Within r²SCAN with HSE06 band edges, the As_Al defect in CuPt-ordered GaAlAs2 in #160 is found to have a (2+/+) defect level above the top of the valence band of 0.54 eV, a (2+/+) defect level below the bottom of the conduction band of 1.18 eV, a (+/0) defect level above the top of the valence band of 0.97 eV and a (+/0) defect level below the bottom of the conduction band of 0.74 eV.
Within HSE06, Li vacancy in Li2HfO3 in C2/c (site 4e at 0 0.92 0.25) (remark: further charges may be stable) is found to have a (3+/2+) defect level above the top of the valence band of 0.53 eV, a (3+/2+) defect level below the bottom of the conduction band of 5.49 eV, a (2+/-) defect level above the top of the valence band of 0.75 eV and a (2+/-) defect level below the bottom of the conduction band of 5.26 eV.
Within HSE06, the Zn_Hf defect in amorphous Hf33.33O66.67 (at.%) (site-averaged) (remark: this method failed its lab check; a learned potential made the glass; the carrier often lies away from the defect) is found to have a (0/2-) defect level above the top of the valence band of 1.59 eV and a (0/2-) defect level below the bottom of the conduction band of 4.03 eV.
Within r²SCAN with HSE06 band edges, Mg on Lu's site in LuNbO4 in P2/c (remark: further charges may be stable) is found to have a (3+/0) defect level above the top of the valence band of 0.72 eV, a (3+/0) defect level below the bottom of the conduction band of 4.25 eV, a (0/-) defect level above the top of the valence band of 0.75 eV and a (0/-) defect level below the bottom of the conduction band of 4.22 eV.
Within HSE06, the V_K defect in K2Au2SnS4 (potassium gold tin sulfide) in #2 (2i site at (0.03, 0.26, 0.08)) (remark: further charges may be stable) is found to have a (0/-) defect level above the top of the valence band of 0.32 eV and a (0/-) defect level below the bottom of the conduction band of 2.34 eV.
Within DD-RSH-CAM, the P_i defect in B2AsP in #115 is found to have a (0/-) defect level above the top of the valence band of 0.92 eV and a (0/-) defect level below the bottom of the conduction band of 0.87 eV.
Within r²SCAN+rVV10 with HSE06 band edges, the Se_Sn defect in Al4SnSe7 (aluminum tin selenide) in #7 is found to have a (2+/+) defect level above the top of the valence band of 0.32 eV, a (2+/+) defect level below the bottom of the conduction band of 2.89 eV, a (+/0) defect level above the top of the valence band of 0.62 eV, a (+/0) defect level below the bottom of the conduction band of 2.59 eV, a (0/-) defect level above the top of the valence band of 1.43 eV and a (0/-) defect level below the bottom of the conduction band of 1.78 eV.
C on Al's site next to interstitial O in α-Al2O3 in R-3c was studied in PBE0 (remark: some electrons of C_Al–O_i(-5) may be the host's own; C_Al–O_i(-5) may not be converged; C_Al–O_i(-7) is lower with its parts further apart; the host may rearrange around C_Al–O_i(-7); some electrons of C_Al–O_i(-7) may be the host's own; C_Al–O_i(-7) may not be converged), where its (5-/7-) defect level above the top of the valence band equals 8.06 eV.
Within HSE06, the K_Ba defect in Ba6SrZr(BO3)6 in #148 (remark: further charges may be stable) is found to have a (0/-) defect level above the top of the valence band of 0.72 eV and a (0/-) defect level below the bottom of the conduction band of 5.16 eV.
The B_Al–H_i complex in wurtzite aluminium nitride in #186 was studied in r2SCAN, where its (+/-) defect level above the top of the valence band equals 3.33 eV.
Within DD-RSH-CAM, P vacancy in Ca3AlP3 in Pnma (site 4c at 0.24 0.25 0.63) (remark: further charges may be stable) is found to have a (3+/2+) defect level above the top of the valence band of 0.37 eV, a (3+/2+) defect level below the bottom of the conduction band of 1.36 eV, a (2+/+) defect level above the top of the valence band of 0.59 eV, a (2+/+) defect level below the bottom of the conduction band of 1.15 eV, a (+/0) defect level above the top of the valence band of 1.71 eV and a (+/0) defect level below the bottom of the conduction band of 0.02 eV.
Within DD-RSH-CAM, the V_S defect in As2Se2S in #12 (remark: further charges may be stable; From another starting structure this defect rearranged the whole cell, so a lower form exists, its energies are upper limits, and its levels may be wrong) is found to have a (2+/0) defect level above the top of the valence band of 0.51 eV and a (2+/0) defect level below the bottom of the conduction band of 0.52 eV.
Interstitial H in HfSnSi2O7 in C2 was studied in HSE06, where its (+/-) defect level above the top of the valence band equals 2.13 eV and its (+/-) defect level below the bottom of the conduction band equals 2.03 eV.
Within HSE06, the Sn_Zr defect in amorphous Zr33.33O66.67 (at.%) (site-averaged) (remark: this method failed its lab check; a learned potential made the glass) is found to have a (0/-) defect level above the top of the valence band of 4.39 eV, a (0/-) defect level below the bottom of the conduction band of 0.82 eV, a (-/2-) defect level above the top of the valence band of 3.23 eV, a (-/2-) defect level below the bottom of the conduction band of 1.98 eV, a (0/2-) defect level above the top of the valence band of 3.81 eV and a (0/2-) defect level below the bottom of the conduction band of 1.40 eV.
The Li_Mg defect in MgScGaO4 (magnesium scandium gallium oxide) in #74 was studied in DD-RSH-CAM (remark: further charges may be stable), where its (0/-) defect level above the top of the valence band equals 2.26 eV and its (0/-) defect level below the bottom of the conduction band equals 4.16 eV.
Within r²SCAN with HSE06 band edges, the Al_Si defect in benitoite-type BaSnSi3O9 (remark: further charges may be stable) is found to have a (0/-) defect level above the top of the valence band of 1.94 eV and a (0/-) defect level below the bottom of the conduction band of 3.86 eV.
The Cl_O defect in cubic antiperovskite Sr3SnO was studied in r²SCAN+rVV10 with HSE06 band edges (remark: further charges may be stable), where its (+/0) defect level above the top of the valence band equals 0.16 eV and its (+/0) defect level below the bottom of the conduction band equals 0.00 eV.
Within r²SCAN with HSE06 band edges, the Mg_Sn defect in MgSn2O3 (magnesium tin oxide) in #62 (Wyckoff site 4c, atomic coordinates 0.27, 0.25, 0.5) (remark: further charges may be stable) is found to have a (0/2-) defect level above the top of the valence band of 1.33 eV and a (0/2-) defect level below the bottom of the conduction band of 0.29 eV.
Ba vacancy in Ba2DySbO6 in Fm-3m was studied in r²SCAN with HSE06 band edges (remark: further charges may be stable; 4f levels left out), where its (-/2-) defect level above the top of the valence band equals 0.81 eV and its (-/2-) defect level below the bottom of the conduction band equals 4.83 eV.
Ni on Al's site in rhombohedral Al4C3 in R-3m (site 6c at 0 0 0.29) was studied in r²SCAN with HSE06 band edges, where its (0/-) defect level above the top of the valence band equals 0.68 eV, its (0/-) defect level below the bottom of the conduction band equals 1.48 eV, its (-/2-) defect level above the top of the valence band equals 1.45 eV, its (-/2-) defect level below the bottom of the conduction band equals 0.70 eV, its (2-/3-) defect level above the top of the valence band equals 2.14 eV and its (2-/3-) defect level below the bottom of the conduction band equals 0.02 eV.
Within PBE0, the N_O–H_i complex in argutite (germanium(IV) oxide) is found to have a (+/0) defect level above the top of the valence band of 0.78 eV.
Ge on S's site in monoclinic Cu2GeS3 in Cc (site 4a at 0.38 0.08 0.13) was studied in HSE06 (remark: further charges may be stable), where its (0/-) defect level above the top of the valence band equals 0.49 eV and its (0/-) defect level below the bottom of the conduction band equals 0.70 eV.
The Sr_Ag defect in Ag3NbS4 (silver niobium sulfide) in #215 was studied in HSE06 (remark: further charges may be stable), where its (+/0) defect level above the top of the valence band equals 2.12 eV and its (+/0) defect level below the bottom of the conduction band equals 0.44 eV.
Within HSE06, the Al_Zr defect in reidite (zirconium(IV) silicate) (remark: further charges may be stable) is found to have a (+/-) defect level above the top of the valence band of 0.93 eV and a (+/-) defect level below the bottom of the conduction band of 5.05 eV.